Within r²SCAN, AlGa3Sc4 in Cm, No. 8 is found to have a unit cell volume of 315.7 Å³ and a number of formula units Z of 2.
Within MACE-MPA-0 (machine-learned potential), Au2GeTe4Zn in I-42m, No. 121 is found to have a cell volume V of 500.8 Å³ and a number of formula units Z of 2.
Bi2Se2Te in R3m, No. 160 was studied in PBEsol+D3(BJ), where its unit cell volume (hexagonal axes, 15 atoms) equals 421.8 Å³ and its volume per atom equals 28.12 Å³.
Within GGA-PBE, Ni3Pd in Fm-3m, No. 225 is found to have a unit cell volume of 195.5 Å³ and a number of atoms in the cell of 16.
Ag2InSbSe4 in Cmme was studied in SevenNet-0 (machine-learned potential), where its unit cell volume (Z = 4) equals 764.0 Å³.
tricalcium dinitride in P-1, No. 2 was studied in GGA-PBEsol, where its unit cell volume (30 atoms) equals 554.1 Å³.
CoNb7 in Im-3m, No. 229 was studied in HSE, where its unit-cell volume equals 273.0 Å³, its number of atoms in the cell equals 16 and its volume per atom equals 17.06 Å³.
Within r2SCAN+D3(BJ), NbS8WZr2 in Imm2, No. 44 is found to have a unit cell volume (Z = 2) of 493.3 Å³.
Within BEEF-vdW, GaInSnTe3 in Fmm2, No. 42 is found to have a conventional cell volume of 759.7 Å³, a number of formula units Z of 4 and a volume per atom of 31.66 Å³.
Within r²SCAN, Bi2Ca4O9 in P-3c1, No. 165 is found to have a volume of the unit cell of 433.5 Å³, a number of formula units Z of 2 and a volume per atom of 14.45 Å³.
Within PET-OMat-S (machine-learned potential), Ag3Co3Mo2 in Amm2, No. 38 is found to have a unit cell volume of 236.9 Å³ and a number of atoms in the cell of 16.
GaP5Sr6 in P63/mcm, No. 193 was studied in GGA-PBEsol, where its conventional cell volume (Z = 2) equals 742.3 Å³.
Ag2F9FeK3 in C2/m, No. 12 was studied in r2SCAN+U, where its unit cell volume (30 atoms) equals 465.6 Å³.
MgZn3Se4 in P3m1 was studied in SevenNet-0 (machine-learned potential), where its unit cell volume (8 atoms) equals 195.7 Å³.
O12Re3W in Pmm2, No. 25 was studied in rVV10, where its unit cell volume equals 201.5 Å³, its number of formula units Z equals 1 and its volume per atom equals 12.60 Å³.
Within HSE06+D3, Cl4GaHg in P-1, No. 2 is found to have a volume of the unit cell (12 atoms) of 352.7 Å³.
Within GGA-PBEsol, BiGeIn in Cm, No. 8 is found to have a volume of the unit cell (Z = 4) of 308.0 Å³.
Within r2SCAN+rVV10, GaNi2Zn in P4/mmm, No. 123 is found to have a cell volume (4 atoms) of 46.48 Å³.
Within DFT-LDA, Ni3S2 in R32 is found to have a cell volume (hexagonal axes) of 186.1 Å³ and a number of formula units Z of 3.
H7IrLiNi in R3m, No. 160 was studied in GGA-PBEsol, where its volume of the unit cell (hexagonal axes) equals 213.0 Å³ and its number of formula units Z equals 3.
Hg7S6Se in R3m, No. 160 was studied in r²SCAN, where its cell volume (hexagonal axes) equals 1114 Å³ and its number of atoms in the cell equals 42.
Within optB86b-vdW, tungsten(IV) telluride in P-6m2, No. 187 is found to have a volume of the conventional unit cell (Z = 1) of 84.21 Å³.
Within DFT-LDA, CuHf in Pm-3m, No. 221 is found to have a volume of the conventional unit cell of 31.23 Å³, a number of atoms in the cell of 2 and a volume per atom of 15.62 Å³.
Cu2Ga2S5 in P63/mmc was studied in r2SCAN+rVV10, where its unit cell volume equals 332.2 Å³ and its number of formula units Z equals 2.
iron difluoride in P31m, No. 157 was studied in GGA-PBE, where its conventional cell volume (Z = 3) equals 132.2 Å³.
Within r2SCAN+U, Ce2O13U5 in R-3m, No. 166 is found to have a unit cell volume (hexagonal axes) of 854.4 Å³ and a number of atoms in the cell of 60.
CdN2Si in Pna21, No. 33 was studied in r2SCANh, where its unit cell volume equals 188.3 Å³ and its number of atoms in the cell equals 16.
Within GGA-PBEsol, SnPbSeTe in C2 is found to have a cell volume V of 483.5 Å³ and a number of formula units Z of 4.
Within r2SCAN+rVV10, TlBiSF2 in P3m1 is found to have a conventional cell volume (5 atoms) of 107.8 Å³ and a volume per atom of 21.57 Å³.
Within AM05, AlBSb2 in Cm, No. 8 is found to have a unit cell volume of 155.5 Å³, a number of formula units Z of 2 and a volume per atom of 19.44 Å³.
Within r²SCAN, BaCd3Ge2 in P6/mmm is found to have a cell volume (6 atoms) of 152.9 Å³.
BNiV in Pnma, No. 62 was studied in r²SCAN, where its unit-cell volume equals 112.9 Å³, its number of formula units Z equals 4 and its volume per atom equals 9.410 Å³.